Calculated properties

According to r²SCAN, Rh$_3$PtB (C2/m) has a unit cell volume (Z = 4) of 259.6 Å³ and a volume per atom of 12.98 Å³.
According to r²SCAN, LaMg$_2$Pt$_2$ (I4/mmm) has a unit cell volume of 211.2 Å³ and a number of atoms in the cell of 10.
According to r²SCAN, Mg$_2$HfO$_4$ (C2/m) has a unit cell volume of 176.8 Å³ and a number of atoms in the cell of 14.
At the r²SCAN level, CuAu$_3$Al (C2/m) shows a unit cell volume (20 atoms) of 321.4 Å³.
According to WC, cubic elpasolite Rb$_2$KCrF$_6$ has a unit cell volume of 666.5 Å³ and a number of atoms in the cell of 40.
According to PBE+D3(BJ), RuSe$_2$ (P6$_3$/mmc) has a unit cell volume of 117.7 Å³ and a number of formula units Z of 2.
According to SevenNet-l3i5 (machine-learned potential), L21 Ni$_2$CuSn has a unit cell volume (16 atoms) of 212.8 Å³.
According to r²SCAN, AuSnBi (P-43m) has a unit cell volume (12 atoms) of 325.8 Å³ and a volume per atom of 27.15 Å³.
According to r2SCAN+rVV10, Y$_2$BiSb (I4$_1$/amd) has a unit cell volume of 485.6 Å³ and a number of atoms in the cell of 16.
At the PBE+U level, Ti$_4$TeO$_3$ (P-6m2) shows a unit cell volume of 102.9 Å³, a number of atoms in the cell of 8 and a volume per atom of 12.86 Å³.
According to r2SCAN+rVV10, MoO3·H2O (P21) has a unit cell volume (14 atoms) of 139.4 Å³ and a volume per atom of 9.960 Å³.
At the r2SCAN+rVV10 level, AgTi6S12 (P-31m) shows a unit cell volume of 364.4 Å³ and a number of atoms in the cell of 19.
According to PET-MAD-S 1.6+D3(BJ) (machine-learned potential), Ga$_2$TeSe (P6$_3$mc) has a unit cell volume of 217.8 Å³ and a number of formula units Z of 2.
At the vdW-DF3-opt2 level, NbTa3B4 (Pmm2) shows a unit cell volume (8 atoms) of 89.93 Å³.
At the r²SCAN level, Ni$_7$Pd$_2$ (P-62m) shows a unit cell volume of 106.6 Å³ and a number of formula units Z of 1.
According to MACE-MPA-0 (machine-learned potential), fluorite-type MgF$_2$ (Fm-3m) has a unit cell volume of 122.7 Å³ and a number of atoms in the cell of 12.